Computed values

formula  space group  case  functional  result  observed
ordered Si₁.₅Ge₀.₅C  C2  -  PBEsol  shear modulus (Hill average) 111.8 GPa; Young's modulus (Hill average) 269.1 GPa  -
HfMoN₂  P6̄m2  -  PBEsol  volume 10.6 Å³/atom  -
NSTa  P6₃mc  -  r2SCAN+rVV10  density 7.78 g/cm³; cohesive energy 6.54 eV/atom  -
HfNiTi  Ima2  -  r2SCAN, from the Fermi surface  mean plasma frequency 1.87 eV  -
NaFe4S4  Cmmm  -  r2SCAN+rVV10  volume 17.8 Å³/atom  -
zinc orthosilicate (Zn₂SiO₄)  I4̄2d  -  r²SCAN  density 4.67 g/cm³; energy above competing phases 15 meV/atom; cohesive energy 4.96 eV/atom  Zn2SiO4 (willemite, R-3): density = 4 g/cm³ (specific gravity of mineral)
nickelous oxide (NiO)  Fm3̄m  -  PBE+U  density 6.46 g/cm³  density = 6.898 g/cm³ (bunsenite)
Cd2SnS4  Imma  compare: mixture  RPBE against the same mixture  energy in RPBE above the mixture of its competing phases 75 meV per atom  -
I₂SSb₂Se  Pmc2₁  2D slab, 2 layers  PBE+D3(BJ)  cleavage energy 0.56 J/m2  -
zinc gallium oxide spinel  -  -  r²SCAN  density 6.18 g/cm³; energy above competing phases -54 meV/atom; cohesive energy 4.66 eV/atom  density = 6.17 g/cm³ (spinel, single crystal)
AlScZn  Imma  -  PBEsol with the coupling to phonons  Sommerfeld coefficient γ 8.35 mJ/(mol K²)  -
alpha-AlF3  R-3c  +0.75% shear strain between [1-100] and [11-20]  PBEsol  lowest optical phonon at the zone centre (negative if imaginary) 96.52 cm⁻¹; mean electronic relative permittivity 1.980; long-wavelength refractive index (mean over directions) 1.407  unstrained AlF3 (R-3c): refractive index = 1.385
C₅ErNb₄  C2/m  -  r²SCAN  logarithmic mean energy of the phonons that couple in r2SCAN 24.3 meV; London penetration depth without defects in r2SCAN 58 nm; coherence length without defects in r2SCAN 24 nm; spread of the superconducting gap over the Fermi surface in r2SCAN 19 %; product of λ and the phonons' mean square energy in r2SCAN 1370 meV²; depairing current density without defects 124 MA/cm²  -
rock-salt zirconium(IV) carbide  Fm3̄m  (110) slab, 10.0 Å film  optB86b-vdW  work function 3.50 eV  ZrC (Fm-3m): work function = 3.8 eV
monoclinic MoO2  P21/c  no spin  r2SCAN+U+rVV10  density 6.49 g/cm³; states at Fermi level 0.137 per eV per atom  MoO2 (monoclinic, P21/c): density = 6.34 g/cm³
In₂S₃Si  P1̄  -  r2SCAN+rVV10 with independent particles and HSE06's gap, at long wavelengths  long-wave birefringence by independent particles 0.309; long-wave refractive index by independent particles 2.84  -